First-principles data

LaZn2GeC [Cmcm] (+0.8% biaxial strain in the (001) plane) was studied in DFT-PBEsol, where its reflectance R at λ = 589 nm equals 48.60 %, its n at 589 nm equals 3.197, its k (589 nm) equals 2.696, its n at 193 nm equals 1.198 and its k (193 nm) equals 2.024.
Within DFT-r2SCAN, indium tellurate [Cmce, no. 64] (same cell size and shape as Bi₂TeO₆) is found to have a reflectance R at λ = 589 nm of 16.37 %, a n at 589 nm of 2.306, a k (589 nm) of 0.317, a n at 193 nm of 2.040 and a k (193 nm) of 0.688.
Within DFT-r2SCAN, Al₄CuNi₃ [Pmmm, no. 47] is found to have a reflectance R at λ = 589 nm of 46.15 %, a n at 589 nm of 3.185, a k (589 nm) of 2.478, a n at 193 nm of 1.496 and a k (193 nm) of 2.317.
V6GePb [Pm-3] (at 6 GPa) was studied in DFT-PBEsol, where its reflectance R at λ = 589 nm equals 53.76 %, its n at 193 nm equals 1.952 and its k (193 nm) equals 2.020.
Within HSE06+BSE, lithium metathioborate [I-42d, no. 122] is found to have a reflectance R at λ = 589 nm of 18.00 % and a n at 589 nm of 2.474.
Zn₂PbSrO₂S₂ [P3m1, no. 156] was studied in HSE06+BSE, where its reflectance R at λ = 589 nm equals 20.57 % and its n at 589 nm equals 2.660.
Within DFT (LDA), HgInAsSe [R3m] (+3.38% shear strain between [1-100] and [11-20]) is found to have a reflectance R at λ = 589 nm of 39.17 %, a n at 589 nm of 3.306, a k (589 nm) of 1.788, a n at 193 nm of 1.484 and a k (193 nm) of 2.058.
Within HSE06+BSE, WO3 [P6322] (on the lattice of TeO3) is found to have a reflectance R at λ = 589 nm of 27.26 % and a n at 589 nm of 3.185. Measurements on unstrained WO3 (P21/c) find a refractive index of 2.5 (single crystal, 298 K, mean of principal indices, modified Chaulnes method).
Ti6GeSb [Amm2] (1 + 1 superlattice) was studied in AM05, where its reflectance R at λ = 589 nm equals 55.35 %, its n at 589 nm equals 3.074, its k (589 nm) equals 3.308, its n at 193 nm equals 1.557 and its k (193 nm) equals 2.440.
Within DFT-r2SCAN, AuIrCa [Imma, no. 74] is found to have a reflectance R at λ = 589 nm of 57.64 %, a n at 589 nm of 2.655, a k (589 nm) of 3.422, a n at 193 nm of 1.486 and a k (193 nm) of 1.233.
SnNi₂Sb [P-6m2, no. 187] (under biaxial strain of +1.5% in the (11-20) plane) was studied in DFT-r2SCAN, where its reflectance R at λ = 589 nm equals 53.90 %, its n at 589 nm equals 2.566, its k (589 nm) equals 3.090, its n at 193 nm equals 1.104 and its k (193 nm) equals 2.107.
TaMnNi5Rh [Pmmm] (+1.6% uniaxial strain along [010], other dimensions held) was studied in DFT-r2SCAN, where its reflectance R at λ = 589 nm equals 62.85 %, its n at 589 nm equals 4.548, its k (589 nm) equals 4.264, its n at 193 nm equals 1.090 and its k (193 nm) equals 2.189.
Within BEEF-vdW, Au₅Ti₃ [P4/mmm, no. 123] is found to have a reflectance R at λ = 589 nm of 48.76 %, a n at 589 nm of 3.072, a k (589 nm) of 2.720, a n at 193 nm of 1.068 and a k (193 nm) of 2.346.
CaAu4P2 [Cmmm] was studied in DFT-r2SCAN, where its reflectance R at λ = 589 nm equals 52.42 %, its n at 589 nm equals 3.186, its k (589 nm) equals 3.043, its n at 193 nm equals 1.570 and its k (193 nm) equals 1.580.
Bi₂SnGaAl [P4/nmm, no. 129] ((1,1) superlattice) was studied in DFT-r2SCAN (remark: doubtful: this method may have relaxed the cell to another structure than the given one), where its reflectance R at λ = 589 nm equals 60.18 %, its n at 589 nm equals 3.396, its k (589 nm) equals 3.845, its n at 193 nm equals 0.437 and its k (193 nm) equals 2.087.
Within GW (G0W0 from HSE06), GeCl₃ [R-3, no. 148] (under 4 GPa pressure) (remark: doubtful: the result may owe much to the strain of another method's geometry) is found to have a reflectance R at λ = 589 nm of 8.130 %, a n at 589 nm of 1.798, a n at 193 nm of 2.147 and a k (193 nm) of 0.000.
cubic perovskite lanthanum aluminate was studied in HSE06+BSE, where its reflectance R at λ = 589 nm equals 12.80 % and its n at 589 nm equals 2.114. Experiment gives LaAlO3 (R-3c) a refractive index of 2 (single crystal, at 611 nm).